When SrSi₇P₁₀ (space group #1) is calculated with r²SCAN (remark: signs depend on the cell's orientation), the Pockels tensor component r11 is 4.54 pm/V, the Pockels tensor component r32 is 3.04 pm/V, the Pockels tensor component r43 is 2.59 pm/V, the Pockels tensor component r13 is -2.31 pm/V, the Pockels tensor component r51 is -2.27 pm/V and the Pockels tensor component r62 is -1.70 pm/V.

When Zn₃BeTe₄ (space group #215) is calculated with r2SCAN and r2SCAN+rVV10 (remark: signs depend on the cell's orientation), the Pockels tensor component r41 is -2.48 pm/V.

When HgZn₂Te₃ (space group #9) is calculated with r2SCAN and r2SCAN+rVV10 (remark: signs depend on the cell's orientation), the Pockels tensor component r42 is 4.11 pm/V, the Pockels tensor component r13 is 4.02 pm/V, the Pockels tensor component r53 is -0.49 pm/V and the Pockels tensor component r31 is 0.49 pm/V.

When Ca₄Al₂Si₂O₁₁ (space group #5) is calculated with r²SCAN (remark: signs depend on the cell's orientation), the Pockels tensor component r63 is 0.09 pm/V and the Pockels tensor component r41 is 0.04 pm/V.

When BaSrMgTeO₆ (space group #216) is calculated with r²SCAN (remark: signs depend on the cell's orientation), the Pockels tensor component r41 is -0.95 pm/V.

We ran r2SCAN and r2SCAN+rVV10 on Cd₃Se₂S (space group #9) (remark: signs depend on the cell's orientation) and found that its Pockels tensor component r51 is -2.10 pm/V, its Pockels tensor component r13 is -2.10 pm/V, its Pockels tensor component r31 is 0.02 pm/V and its Pockels tensor component r53 is 0.00 pm/V.

We ran r2SCAN and r2SCAN+rVV10 on BaSrMgAsP (space group #36) (remark: signs depend on the cell's orientation) and found that its Pockels tensor component r33 is 3.28 pm/V, its Pockels tensor component r42 is -2.05 pm/V, its Pockels tensor component r23 is -1.94 pm/V, its Pockels tensor component r13 is -1.42 pm/V and its Pockels tensor component r51 is -0.76 pm/V.

When half-Heusler ZrIrSb is calculated with r²SCAN (remark: signs depend on the cell's orientation), the Pockels tensor component r41 is -0.19 pm/V.

When Rb₂TeSe₂ (space group #36) is calculated with r2SCAN and r2SCAN+rVV10 (remark: signs depend on the cell's orientation), the Pockels tensor component r33 is 43.3 pm/V, the Pockels tensor component r51 is 38.6 pm/V, the Pockels tensor component r13 is 34.3 pm/V, the Pockels tensor component r42 is 2.61 pm/V and the Pockels tensor component r23 is 2.40 pm/V.

We ran r²SCAN on HoHSe (space group P-6m2) (remark: signs depend on the cell's orientation) and found that its Pockels tensor component r22 is 1.34 pm/V.

When PbB₂O₃F₂ (space group #157) is calculated with r²SCAN (remark: signs depend on the cell's orientation), the Pockels tensor component r33 is 5.21 pm/V, the Pockels tensor component r13 is 1.50 pm/V, the Pockels tensor component r11 is -1.06 pm/V and the Pockels tensor component r51 is 0.90 pm/V.

We ran r2SCAN and r2SCAN+rVV10 on ordered SnSe₀.₅S₀.₅ (space group #26) (remark: signs depend on the cell's orientation) and found that its Pockels tensor component r33 is -7.39 pm/V, its Pockels tensor component r23 is -2.34 pm/V, its Pockels tensor component r13 is -1.12 pm/V, its Pockels tensor component r51 is -0.95 pm/V and its Pockels tensor component r42 is -0.95 pm/V.